Calculated properties

Mg2Rh6N (#225) was studied in DFT (r2SCAN), where its electric field gradient V_zz at Mg equals 0.00 ×10²¹ V/m², its electric field gradient V_zz at Rh equals 1.05 ×10²¹ V/m², its asymmetry parameter η of the Rh EFG tensor equals 0.00 and its electric field gradient V_zz at N equals 0.00 ×10²¹ V/m².
Within DFT (r2SCAN), Y2TiNbGe2 (#115) is found to have an electric field gradient V_zz at Nb of -1.83 ×10²¹ V/m², an asymmetry parameter η of the Nb EFG tensor of 0.00, a Nb NQCC (absolute value) of 14.1 MHz, a maximum niobium nuclear quadrupole resonance (NQR) frequency of 2.35 MHz, an electric field gradient V_zz at Ge of 0.96 ×10²¹ V/m² and an asymmetry parameter η of the Ge EFG tensor of 0.33.
Within r2SCAN+U, Bi2CuF11 (#2) is found to have an electric field gradient V_zz at Cu of -22.8 ×10²¹ V/m², an asymmetry parameter η of the Cu EFG tensor of 0.68, a Cu NQCC (absolute value) of 121 MHz and a maximum copper nuclear quadrupole resonance (NQR) frequency of 65.2 MHz.
C10H14F3NO3S (P21) was studied in r2SCAN+rVV10, where its electric field gradient V_zz at N equals -11.1 ×10²¹ V/m², its asymmetry parameter η of the N EFG tensor equals 0.28, its N NQCC (absolute value) equals 5.50 MHz, its maximum nitrogen nuclear quadrupole resonance (NQR) frequency equals 4.51 MHz, its electric field gradient V_zz at S equals -21.6 ×10²¹ V/m² and its asymmetry parameter η of the S EFG tensor equals 0.48.
Cu5FeS4 (#6) was studied in DFT (r2SCAN), where its electric field gradient V_zz at Fe equals -3.28 ×10²¹ V/m² and its asymmetry parameter η of the Fe EFG tensor equals 0.15.
Within r2SCAN+U, FeSe2O5 (#60) is found to have an electric field gradient V_zz at Fe of 18.9 ×10²¹ V/m², an asymmetry parameter η of the Fe EFG tensor of 0.64, an electric field gradient V_zz at Se of -36.8 ×10²¹ V/m² and an asymmetry parameter η of the Se EFG tensor of 0.49.
Within DFT (r2SCAN), L12 LuPt3 is found to have an electric field gradient V_zz at Lu of 0.00 ×10²¹ V/m².
Within DFT (r2SCAN), Fr4Pd(PO4)2 (#2) is found to have an electric field gradient V_zz at P of 4.07 ×10²¹ V/m² and an asymmetry parameter η of the P EFG tensor of 0.80.